Calculated properties

With r2SCAN and r2SCAN+rVV10, we obtain for AlPSe3S (P1) (remark: signs depend on the cell's orientation) an electronic contribution to the Pockels coefficient r$_{52}$ of -3.39 pm/V, an electronic contribution to the Pockels coefficient r$_{41}$ of -3.41 pm/V, an electronic contribution to the Pockels coefficient r$_{63}$ of -3.51 pm/V, an electronic contribution to the Pockels coefficient r$_{51}$ of 1.09 pm/V, an electronic contribution to the Pockels coefficient r$_{11}$ of 0.87 pm/V and an electronic contribution to the Pockels coefficient r$_{22}$ of 1.27 pm/V.
With r2SCAN and r2SCAN+rVV10, we obtain for RbCu$_2$TaSe$_4$ (No. 40) (remark: signs depend on the cell's orientation) an electronic contribution to the Pockels coefficient r$_{51}$ of -1.30 pm/V, an electronic contribution to the Pockels coefficient r$_{23}$ of 1.39 pm/V, an electronic contribution to the Pockels coefficient r$_{42}$ of 1.15 pm/V, an electronic contribution to the Pockels coefficient r$_{13}$ of -1.48 pm/V and an electronic contribution to the Pockels coefficient r$_{33}$ of 0.31 pm/V.
Calculations on SrAg$_2$SiS$_4$ (No. 23) with r2SCAN meta-GGA (remark: signs depend on the cell's orientation) yield an electronic contribution to the Pockels coefficient r$_{52}$ of -0.35 pm/V, an electronic contribution to the Pockels coefficient r$_{41}$ of -0.37 pm/V and an electronic contribution to the Pockels coefficient r$_{63}$ of -0.31 pm/V.
Calculations on Ag$_2$HgSiTeS$_3$ (No. 8) with r2SCAN and r2SCAN+rVV10 (remark: signs depend on the cell's orientation) yield an electronic contribution to the Pockels coefficient r$_{42}$ of -0.88 pm/V, an electronic contribution to the Pockels coefficient r$_{11}$ of -3.90 pm/V, an electronic contribution to the Pockels coefficient r$_{13}$ of -2.35 pm/V, an electronic contribution to the Pockels coefficient r$_{51}$ of -2.65 pm/V, an electronic contribution to the Pockels coefficient r$_{53}$ of -2.23 pm/V and an electronic contribution to the Pockels coefficient r$_{23}$ of -0.88 pm/V.
With r2SCAN meta-GGA, we obtain for CuBeGaSe$_3$ (No. 8) (remark: signs depend on the cell's orientation) an electronic contribution to the Pockels coefficient r$_{33}$ of -2.23 pm/V, an electronic contribution to the Pockels coefficient r$_{11}$ of 1.66 pm/V, an electronic contribution to the Pockels coefficient r$_{31}$ of -1.43 pm/V, an electronic contribution to the Pockels coefficient r$_{53}$ of -1.46 pm/V, an electronic contribution to the Pockels coefficient r$_{21}$ of -1.15 pm/V and an electronic contribution to the Pockels coefficient r$_{62}$ of -1.09 pm/V.
With r2SCAN meta-GGA, we obtain for Na2ZnSiO4 (Pc) (remark: signs depend on the cell's orientation) an electronic contribution to the Pockels coefficient r$_{11}$ of -0.11 pm/V, an electronic contribution to the Pockels coefficient r$_{31}$ of 0.00 pm/V, an electronic contribution to the Pockels coefficient r$_{13}$ of 0.14 pm/V, an electronic contribution to the Pockels coefficient r$_{42}$ of -0.15 pm/V, an electronic contribution to the Pockels coefficient r$_{51}$ of 0.14 pm/V and an electronic contribution to the Pockels coefficient r$_{23}$ of -0.15 pm/V.
Calculations on SrCa(CO$_3$)$_2$ (No. 26) with r2SCAN meta-GGA (remark: signs depend on the cell's orientation) yield an electronic contribution to the Pockels coefficient r$_{23}$ of -0.48 pm/V, an electronic contribution to the Pockels coefficient r$_{42}$ of -0.56 pm/V, an electronic contribution to the Pockels coefficient r$_{13}$ of 0.47 pm/V, an electronic contribution to the Pockels coefficient r$_{51}$ of 0.56 pm/V and an electronic contribution to the Pockels coefficient r$_{33}$ of -0.16 pm/V.
Calculations on CsAlF$_4$ (No. 189) with r2SCAN meta-GGA (remark: signs depend on the cell's orientation) yield an electronic contribution to the Pockels coefficient r$_{11}$ of -0.23 pm/V.
Calculations on Ca$_2$La$_2$MgTi$_3$O$_{12}$ (No. 1) with r2SCAN meta-GGA (remark: signs depend on the cell's orientation) yield an electronic contribution to the Pockels coefficient r$_{11}$ of 0.91 pm/V, an electronic contribution to the Pockels coefficient r$_{12}$ of 0.07 pm/V, an electronic contribution to the Pockels coefficient r$_{22}$ of 0.42 pm/V, an electronic contribution to the Pockels coefficient r$_{62}$ of -0.01 pm/V, an electronic contribution to the Pockels coefficient r$_{31}$ of 0.15 pm/V and an electronic contribution to the Pockels coefficient r$_{42}$ of 0.25 pm/V.
With r2SCAN meta-GGA, we obtain for K$_3$Nb$_3$O$_6$(BO$_3$)$_2$ (No. 157) (remark: signs depend on the cell's orientation) an electronic contribution to the Pockels coefficient r$_{33}$ of -4.15 pm/V, an electronic contribution to the Pockels coefficient r$_{13}$ of -0.83 pm/V, an electronic contribution to the Pockels coefficient r$_{51}$ of -0.84 pm/V and an electronic contribution to the Pockels coefficient r$_{11}$ of -0.47 pm/V.